Computed values

Calculations on MgMn2Sb4O12 [P1, triclinic] with r2SCAN+U yield a Curie-Weiss temperature θCW of -7.0 K.

With r2SCAN+rVV10, we obtain for C4H10K2O12P4Zn2 [P-1, triclinic] a m*_DOS (electrons) of 0.72 m_e, an effective density of states in the conduction band at 300 K of 1.5e+19 cm⁻³, an energy distance from the lowest conduction band to the next of 0.80 eV, a mh* of 11 m_e, a hole density-of-states effective mass of 7.2 m_e and an effective density of states in the valence band at 300 K of 4.9e+20 cm⁻³.

Calculations on C16H28N2O2Hg [C2, monoclinic] with rVV10 yield a directionally averaged hole effective mass (harmonic mean) of 5.089 m_e.

Calculations on a magnesium-on-hafnium antisite in Mg2HfO4 [C2/m, monoclinic] with HSE06 (remark: further charges may be stable) yield a (0/2-) charge transition level above the VBM of 1.36 eV and a (0/2-) charge transition level below the CBM of 4.12 eV.

With r²SCAN, we obtain for Pt2In2As [P3m1] a shear modulus G of 14 GPa and an E-modulus of 41 GPa.

With HSE06, we obtain for aluminum on the zinc site in ZnWN2 [P63/mmc, hexagonal] (remark: further charges may be stable) a (+/0) charge transition level above the VBM of 0.96 eV and a (+/0) charge transition level below the CBM of 0.00 eV.

Calculations on SmTe2 [P4/nmm, tetragonal] with r2SCAN+rVV10 yield a Sm 5d projected DOS at the Fermi level (states/eV per Sm atom) of 0.12, a Te 5s projected DOS at the Fermi level (states/eV per Te atom) of 0.011 and a Te 5p projected DOS at the Fermi level (states/eV per Te atom) of 0.18.

With r²SCAN, we obtain for Mo2N [Pbcn, orthorhombic] an elastic stiffness constant C44 of 127 GPa, an elastic stiffness constant C55 of 156 GPa and an elastic stiffness constant C66 of 160 GPa.

Calculations on Fm-3m Na2O (111) grown on R-3m Ba2NF (0001) with r2SCAN+rVV10 with HSE06 band edges yield a valence band offset Ev(Na2O) − Ev(Ba2NF) of -1.64 eV and a conduction band offset Ec(Na2O) − Ec(Ba2NF) of 0.116 eV.

Calculations on the YAuIn (10-10) surface [P-62m, hexagonal] (slab thickness = 6.6 Å) with MVS (remark: doubtful) yield an electronic density of states near the Fermi level (within about 0.2 eV) of 1.075 states/eV per atom.

Calculations on Ni9SnSi2 [P4/mmm, tetragonal] with r²SCAN yield an EFG tensor eigenvalue Vzz for Sn of 3.72 ×10²¹ V/m², an asymmetry parameter η of the Sn EFG tensor of 0.00, an EFG tensor eigenvalue Vzz for Si of -0.34 ×10²¹ V/m² and an asymmetry parameter η of the Si EFG tensor of 0.00.

With r2SCAN and r2SCAN+rVV10, we obtain for ordered Ga0.5Al0.5Se0.5S0.5 [P3m1, trigonal] (remark: signs depend on the cell's orientation) an ionic Pockels coefficient r33 of -0.18 pm/V, an ionic Pockels coefficient r22 of -0.11 pm/V, an ionic Pockels coefficient r51 of -0.07 pm/V and an ionic Pockels coefficient r13 of -0.04 pm/V.